Simulation summary

According to r²SCAN, Pd2PtAu8 (space group C2/m) has a bulk elastic modulus of 169 GPa.
According to r2SCAN+rVV10, LaAgSn2Se4 (space group No. 10) has a hole eff. mass (b direction) of 0.28 m0, a hole effective mass at 16 degrees from the direction perpendicular to the ab plane of 0.30 m0 and a hole effective mass at 16° from the a axis of 0.68 m0.
According to r²SCAN, SrCuF4 (space group I41/a) has a C11 of 127 GPa, a C12 of 85.9 GPa, a C13 of 47.9 GPa, a C33 of 59.7 GPa, a C44 of 23.2 GPa and a C66 of 49.4 GPa.
At the r²SCAN level, Rh2Pt (space group No. 164) shows a 450 nm reflectance of 76 %, a 550 nm reflectance of 81 %, a 633 nm reflectance of 80 % and a 650 nm reflectance of 81 %.
At the r²SCAN level, Ca2AgZn (space group No. 38) (remark: metallic, and in good metals electrons carry most of the heat) shows a ratio of bulk to shear moduli (K/G) of 2.39, a longitudinal acoustic velocity of 3.79 km s⁻¹, a shear-wave speed cs of 1.96 km s⁻¹, an average speed of sound of 2.20 km s⁻¹, a Debye characteristic temperature of 219 K and a minimum lattice thermal conductivity of 0.48 W/mK.
According to r²SCAN, CrNiIr2 (space group No. 47) has a logarithmic volume derivative of the magnetic moment of 3.76 and a bulk modulus −V(∂P/∂V) of 251 GPa.
At the PBEsol level, Li2CdI4 (space group No. 65) shows a polycrystalline shear modulus in the Voigt-Reuss-Hill approximation of 11.21 GPa, a polycrystalline Young's modulus (Hill) of 27.95 GPa, a highest Gamma-point phonon wavenumber of the calculated cell of 270.6 cm-1, a ν (Hill average) of 0.246, a speed of sound (longitudinal, polycrystalline) of 2.578 km s⁻¹ and a transverse wave speed cT in a polycrystalline solid of 1.495 km s⁻¹.
At the HSEsol level, Zr3Bi2As (space group No. 63) (in the unit cell of Zr3Bi2Sb) shows a density of states within about 0.4 eV of the Fermi energy of 0.448 states/eV per atom.